## LaYO2H2 (P-4m2), (1+1) SL
DFT-LDA results
static dielectric constant: 16.3

## sinoite (Si2N2O), pair made of a nitrogen antisite on the oxygen site and boron replacing silicon
r2SCAN meta-GGA results
pairing energy (B(Si)• + N(O)• → (B(Si)-N(O))••, > 0 is attractive): 1.09 eV
pairing energy (B(Si)× + N(O)• → (B(Si)-N(O))•, > 0 is attractive): 1.17 eV
pairing energy (B(Si)× + N(O)× → (B(Si)-N(O))×, > 0 is attractive): 0.98 eV
pairing energy (B(Si)′ + N(O)× → (B(Si)-N(O))′, > 0 is attractive): 0.31 eV
pairing energy (B(Si)′ + N(O)′ → (B(Si)-N(O))′′, > 0 is attractive): -1.25 eV

## YRh3In2 (P-3m1)
r2SCAN meta-GGA results
L* (CIELAB colour): 75
a*: -2
CIELAB yellow-blue coordinate b*: 2
chroma C*: 3

## Y3Ni7Ge4 (C2/m)
r2SCAN meta-GGA results
DOS(EF): 0.62 per eV per atom

## Rb2CeCuF8 (P-1)
r²SCAN+U results
magnetic moment: 0.08 μB per atom

## BaMg17Zn18Se18S18(11-20) (P3m1)
r2SCAN meta-GGA results
remark: perhaps lowered by a distortion
surface energy σ: 0.47 J m⁻²

## FeGa4 (Im-3m)
r2SCAN meta-GGA results
largest atom-resolved magnetic moment: 1.91 μB
saturation magnetic polarisation Js: 0.254 T
unsigned degree of spin polarisation at EF: 66 %
energetic preference for ferromagnetism over the lowest-lying alternative ordering: 216 meV per magnetic atom

## La2In3Ge2 (C2/m)
r2SCAN meta-GGA results
reflectance at a wavelength of 450 nm: 55 %
reflectance at a wavelength of 550 nm: 58 %
reflectance at a wavelength of 633 nm: 60 %
reflectance at a wavelength of 650 nm: 61 %

## Al6SbAsTe4 (C2/m)
PET-MAD-S 1.6 (machine-learned potential) results
heat of formation: -0.26 eV/atom

## Sc4MgIr2Zn (R-3m)
r2SCAN meta-GGA results
DOS(EF): 0.60 per eV per atom

## Mn2Pd6Au (Fmmm)
r2SCAN meta-GGA results
compression modulus: 160 GPa

## Ba2MgP2 (Cmc21)
r2SCAN meta-GGA results
lowest zone-center optical phonon frequency (negative if imaginary): 60.39 1/cm
directionally averaged lattice thermal conductivity κL at 300 K: 2.515 W/(m·K)
isotropic average of the lattice thermal conductivity tensor at 300 K in the absence of isotopic disorder: 2.536 W/(m·K)

## Ag3SbO4 (P-43n), +2% uniaxial strain along [110]
HSE12 results
remark: doubtful
calculated bandgap energy: 1.21 eV

## LiCuRuF6 (Pc)
r2SCAN meta-GGA results
electron effective mass me* at 23° to [101]: 5.6 m0
electron effective mass along the b axis: 19 m0
electron effective mass me* at 22° to [10−1]: 20 m0

## ferroaxinite (Ca2FeAl2HSi4BO16)
r²SCAN+U results
n(Fe 3d) per atom summed over filled states: 6.2
occupied Fe 3d band center relative to the valence band maximum: -3.30 eV
n(Al 3p) per atom summed over filled states: 0.7
occupied Al 3p band center relative to the valence band maximum: -6.06 eV
n(H 1s) per atom summed over filled states: 0.3
occupied H 1s band center relative to the valence band maximum: -7.79 eV

## Pd2Ir3Ni2 (R3m)
PBEsol+DMFT results
largest long-lived d-shell local moment in the paramagnetic state: 0.226 μB
maximum equal-time d-shell moment: 1.051 μB
quasiparticle mass renormalization: 1.222

## Ca2MgIr3Si4 (P-4m2), 193Ir Mössbauer spectroscopy
r2SCAN meta-GGA results
site-averaged isomer shift δIS (rel. to Ir metal): 1.11 mm/s

## Sc2OSe2 (C2/m)
r²SCAN + spin-orbit coupling results
undoped Seebeck coefficient α at 900 K (scattering rate ∝ DOS): 250 μV K⁻¹

## SrCr2O7 (P42/nmc)
r²SCAN shifted to the HSE06 gap results
photon energy at which the direct absorption coefficient reaches 1 μm⁻¹: 3.97 eV
calculated absorption onset energy minus bandgap: 0.05 eV
photon energy at which the direct absorption coefficient reaches 10 μm⁻¹: 4.11 eV
direct absorption coefficient at 589 nm: 0.00 per μm
photovoltaic efficiency limit of a 0.5 μm film from direct optical transitions: 0.0 %

## Sc3Ni3Al (Cmcm)
r2SCAN meta-GGA results
energy width ΔE of the hyperbolic window: 0.00 eV
average interband ε₂ between 800 and 2500 nm: 44

## Al2Ga2GeO8 (C2/m)
HSE06 hybrid DFT results
calculated bandgap energy: 5.11 eV

## La3Mg2Pt2AuIn (Amm2)
r2SCAN meta-GGA results
L* (CIELAB colour): 80
a*: 0.00
CIELAB yellow-blue coordinate b*: 9
chroma C*: 9

## SrGa6 (P4/mmm)
DFT-LDA results
electronic density of states near the Fermi level (within about 0.4 eV): 0.306 states/eV per atom

## Ti3Ir2Ga3 (P-62m)
DFT (PBEsol) results
electron-phonon resistivity at 300 K: 78.6 micro-ohm cm